formula	space group	theory	remark	total energy with respect to the Fm3̄m structure [meV per atom]
MgNi₂In	P6₃/mmc	HSE	doubtful: it includes the strain energy of another functional's geometry	67.60